Simulation summary

compound & space group & method & result \\
\hline
monoclinic AgCuLa2Mg2P4 & Cm & PBEsol & unit-cell volume 413.2 Å³; number of atoms in the cell 20; volume per atom 20.66 Å³ \\
trigonal GaPbGeH & P3m1 & PBEsol & unit-cell volume (4 atoms) 73.39 Å³; volume per atom 18.35 Å³ \\
cubic Rb-Au compound RbAu & Pm-3m & PBE & unit-cell volume (2 atoms) 73.82 Å³; volume per atom 36.91 Å³ \\
Ca2SeBr2 & P-3m1 & r2SCAN & unit-cell volume (Z = 1) 153.9 Å³ \\
MnCoP & Pnma & r2SCAN & unit-cell volume (12 atoms) 135.6 Å³; volume per atom 11.30 Å³ \\
rhombohedral SnSi7C8 & R3m & PET-OMAD-S (machine-learned potential) & unit-cell volume (hexagonal axes) 528.1 Å³; number of formula units Z 3; volume per atom 11.00 Å³ \\
B1 TiC & - & PBE & unit-cell volume (8 atoms) 81.39 Å³ \\
monoclinic Zn3Mg2SSe4 & Cm & LDA & unit-cell volume (20 atoms) 454.2 Å³ \\
FeAlO3 & R3c & r2SCAN & unit-cell volume (hexagonal axes) 276.6 Å³; number of atoms in the cell 30 \\
tetragonal LiLuO2 (lithium lutetium oxide) & I4_1/amd & r2SCAN & unit-cell volume (16 atoms) 191.2 Å³; volume per atom 11.95 Å³ \\
hexagonal Fe-Co compound FeCo2 & P-6m2 & PBE & unit-cell volume (Z = 2) 66.83 Å³ \\
trigonal PbSb2O6 & P-31m & PBEsol & unit-cell volume (9 atoms) 132.2 Å³ \\